Calculated properties

r2SCAN+rVV10, against HSE06's band edges predicts that a H interstitial defect (H_i) in Cu2HgTeI2 in #144 has a donor energy level below the bottom of the conduction band of 1.17 eV, an acceptor ionization energy ΔE_A from the valence band edge of 0.74 eV, a distance of the deepest charge transition level from the closer band edge of 0.74 eV and a formation energy of interstitial H⁺ with the Fermi level at the valence band maximum of 1.13 eV.
r2SCAN predicts that CsHo2Te3 in #187 has a bulk elastic modulus of 35 GPa.
r2SCAN+U predicts that CuGaO3 in #148 has a max. atomic moment of 1.00 Bohr magnetons, a magnetic polarization J of 0.00 T and an energy of the lowest non-ferromagnetic order relative to the ferromagnetic state of -4.8 meV per magnetic atom.
r2SCAN gives CaY5Mg4 in #123 a formation energy of -0.06 eV atom⁻¹.
r2SCAN+rVV10 with HSE06 band edges predicts that Co on Sn's site in Ca5Sn2As6 in Pbam (in the growth that favours it most) has an E_form (E_F at midgap) of 0.67 eV.
r2SCAN predicts that MgTa2N4 in #9 has a bulk elastic modulus of 177 GPa.
r2SCAN gives the (001) Sr2Bi2O5 surface in #11 (outermost layer Bi, subsurface 2 O) a calculated energy gap at the surface of 2.68 eV.
r2SCAN gives Al5N2P3 in #160 a volume per atom of 16.1 Å^3/atom.
r2SCAN gives Ag8SF6 in #148 a formation energy of -0.97 eV atom⁻¹.
HSE06 predicts that the (100) CsOH·3H2O surface in #14 (outermost layer 2 H, subsurface 2 O, from the bulk band edges) has a surface ionization energy of 7.35 eV.
r2SCAN+rVV10 predicts that Cu2InSnSe4 in #121 has an imaginary part of the interband dielectric function at 3 eV of 5.5 and an imaginary part of the interband dielectric function at 5 eV of 9.0.
r2SCAN predicts that Ca3SnF2 in Cmcm has a hole effective mass along a of 0.66 m_e, an effective hole mass along the crystallographic c axis of 2.7 m_e and a hole effective mass along b of 12 m_e.
In experiments on Ba3P4O13 (phase not stated), the density is 4.1 g/cm³ (Eu-doped). r2SCAN gives Ba3P4O13 in #2 an energy above the ground-state hull of 1 meV/atom, an E_coh of 5.72 eV atom⁻¹ and a mass density of 4.06 g/cm3.
GLLB-SC predicts that Pb2TiO4 in #139 (on the lattice of Ca2TiO4) (remark: doubtful) has an average electron effective mass of 0.79 m_e.
r2SCAN gives the (10-10) GdHg3 surface in #194 a r2SCAN E_ads(NH3, molecular) of -0.70 eV.
PBEsol gives the (10-10) surface of NpPt3 in P63/mmc a work function of 4.97 eV.
r2SCAN+D3(BJ) gives NaLiBF5 in #15 an average high-frequency dielectric constant of 1.770 and a polarization-averaged long-wavelength refractive index of 1.330.
r2SCAN+rVV10 gives RbTl3Pa2Se6 in #12 an energy above the ground-state hull of 55 meV/atom, an E_coh of 4.32 eV atom⁻¹, a mass density of 7.13 g/cm3 and an energy of formation including the spin-orbit interaction of -1.127 eV atom⁻¹.
r2SCAN+rVV10 gives CuNiTe2 in #115 a (ρλ)_max (worst transport axis) of 14.2 ×10⁻¹⁶ Ω m².
r2SCAN+rVV10 gives RbKGeSe2S in C2/m a sulfur electric field gradient (V_zz) of 16.4 ×10²¹ V/m², a quadrupole asymmetry parameter for sulfur of 0.13, an absolute value of the nuclear quadrupole coupling constant of sulfur of 27.5 MHz and a highest pure quadrupole resonance frequency of sulfur of 13.8 MHz.
r2SCAN predicts that Sc4SiSe2 in #63 has a volume per atom of 21.1 Å^3/atom.
r2SCAN predicts that CaMg4Rh in #51 has a mean net atomic charge of Ca from Bader analysis of 1.28 e, a mean net atomic charge of Mg from Bader analysis of 0.82 e and a mean net atomic charge of Rh from Bader analysis of -4.57 e.
r2SCAN predicts that Ta6Fe5Rh in #71 has a (ρλ)_max (worst transport axis) of 12.7 ×10⁻¹⁶ Ω m² and a transport spin polarisation of 41 %.
r2SCAN + SOC predicts that positive charge carriers (holes) in Sc2Mo3O12 in #60 (remark: The holes are so heavy that they may hop rather than move in bands, which the calculation assumes) has a maximum power factor per unit relaxation time (PF/τ) at 300 K of 5.6 ×10¹⁰ W/(m K² s).
r2SCAN+rVV10 predicts that PdSe2S4Br2 in P-1 has an energy above the ground-state hull of 35 meV/atom, an E_coh of 2.93 eV atom⁻¹ and a mass density of 4.02 g/cm3.
r2SCAN gives Th7Ru3 in #186 an imaginary part of the interband dielectric function at 3 eV of 16 and an imaginary part of the interband dielectric function at 5 eV of 9.5.
r2SCAN predicts that Zr2ON2 in #1 has a volume per atom of 12.1 Å^3/atom.
PET-MAD-S 1.6 (machine-learned potential) predicts that Cu2SnSTeSe in #4 has a frequency of the lowest Γ-point optical mode (negative values denote imaginary frequencies) of 39.32 cm^-1.
r2SCAN predicts that Co3Ni in Pmmn has a magnetic moment per atom of 1.48 μB per atom.
r2SCAN predicts that Sr2Al2SiO7 in #4 has an average frequency weighted by the Sr partial VDOS of 139 cm^-1, an average frequency weighted by the Al partial VDOS of 481 cm^-1, an average frequency weighted by the Si partial VDOS of 592 cm^-1 and an average frequency weighted by the O partial VDOS of 480 cm^-1.
vdW-DF gives a neutral vacancy on the S sublattice (V_S) (site 4 of 8) in TaW2MoS8 in #8 (24-atom cell, from the pure elements) (remark: doubtful: it includes the strain energy of another functional's geometry) an E_f of 2.69 eV.
r2SCAN gives Pd3Sn2 in Ibam a shortest Pd–Pd bond length of 2.64 angstrom and a nearest-neighbour Pd–Sn distance of 2.68 angstrom.